DFT results

When RuC4O4F6 (P-1) is calculated with r2SCAN+rVV10, the cell volume V is 365.1 Å³ and the number of formula units Z is 2.
When LiMgTeI (R3m) is calculated with r²SCAN, the cell volume V (hexagonal axes) is 401.2 Å³ and the number of formula units Z is 3.
When BiTiRuO6 (P312) is calculated with r²SCAN, the cell volume V (9 atoms) is 113.7 Å³.
When Ge2SbAsS5 (P3m1) is calculated with rev-vdW-DF2, the cell volume V (Z = 1) is 190.9 Å³.
When cubic PrAlO3 is calculated with r²SCAN, the cell volume V is 53.20 Å³ and the number of atoms in the cell is 5.
We ran PBEsol on CePt4In (F-43m) and found that its cell volume V (24 atoms) is 432.8 Å³.
We ran PET-OMAD-S (machine-learned potential) on In2Al4NSb5 (P3m1) and found that its cell volume V is 328.8 Å³, its number of formula units Z is 1 and its volume per atom is 27.40 Å³.
When YPdAl2 (Cmcm) is calculated with r²SCAN, the cell volume V (16 atoms) is 304.3 Å³.
We ran PET-OMAD-S (machine-learned potential) on Zn2SeTe (P-4m2) and found that its cell volume V is 100.5 Å³, its number of formula units Z is 1 and its volume per atom is 25.13 Å³.
When CdZn2Se3 (P3m1) is calculated with WC, the cell volume V (6 atoms) is 145.2 Å³.
When Mn2AuIn (P4/mmm) is calculated with PET-OMat-S (machine-learned potential), the cell volume V is 69.40 Å³, the number of formula units Z is 1 and the volume per atom is 17.35 Å³.
When InP3O9 (Cc) is calculated with MACE-MPA-0 (machine-learned potential), the cell volume V is 727.5 Å³ and the number of formula units Z is 4.
We ran PBEsol on RhCo4Ga5 (P4/mmm) and found that its cell volume V (10 atoms) is 118.6 Å³.
We ran r²SCAN on HoCd (Pm-3m) and found that its cell volume V (2 atoms) is 50.72 Å³.
We ran r²SCAN on Cs6Ti2O7 (P21/c) and found that its cell volume V is 725.1 Å³ and its number of formula units Z is 2.
We ran PET-OMAD-S (machine-learned potential) on PbGe3 (I-42d) and found that its cell volume V is 430.9 Å³ and its number of atoms in the cell is 16.
We ran r²SCAN on Ca2Ge3O8 (C2/m) and found that its cell volume V (26 atoms) is 302.6 Å³ and its volume per atom is 11.64 Å³.
When Lu3RhO6 (P21/c) is calculated with r2SCAN+rVV10, the cell volume V (20 atoms) is 238.2 Å³.
We ran PBEsol on Ba2AsH (P4/nmm) and found that its cell volume V is 219.8 Å³ and its number of atoms in the cell is 8.
When β-Ta2N is calculated with r²SCAN, the cell volume V (Z = 3) is 119.5 Å³.
When Pb2ZrNbO6 (P4/mmm) is calculated with PBEsol, the cell volume V is 136.3 Å³ and the number of atoms in the cell is 10.
We ran r2SCAN+rVV10 on RbAcMnSe3 (P21/m) and found that its cell volume V is 410.3 Å³ and its number of atoms in the cell is 12.
We ran PBEsol on In2Al2As3P (R3m) and found that its cell volume V (hexagonal axes) is 594.5 Å³ and its number of formula units Z is 3.
We ran r2SCAN+rVV10 on BiOS (Cmce) and found that its cell volume V is 434.6 Å³ and its number of formula units Z is 8.
We ran PET-MAD-S 1.6 (machine-learned potential) on NbV2Si6 (C222) and found that its cell volume V (18 atoms) is 236.2 Å³.
We ran rVV10+U on SrCaMo2O8 (I-4) and found that its cell volume V is 336.5 Å³ and its number of atoms in the cell is 24.
When B2 IrAl (Pm-3m) is calculated with PBEsol, the cell volume V is 26.72 Å³, the number of formula units Z is 1 and the volume per atom is 13.36 Å³.
We ran PBEsol on Fe2SiP (Pmc21) and found that its cell volume V is 88.01 Å³ and its number of atoms in the cell is 8.
When Pd2Tl3 (P-3m1) is calculated with rMS-RPBEl, the cell volume V is 110.7 Å³ and the number of formula units Z is 1.
When CaCu5 (F-43m) is calculated with PBEsol, the cell volume V (24 atoms) is 335.9 Å³.
When PbSO3 (R3m) is calculated with r²SCAN, the cell volume V (hexagonal axes, 15 atoms) is 241.2 Å³ and the volume per atom is 16.08 Å³.
When LiNbSe3 (R-3) is calculated with SCAN+rVV10, the cell volume V (hexagonal axes) is 667.2 Å³ and the number of atoms in the cell is 30.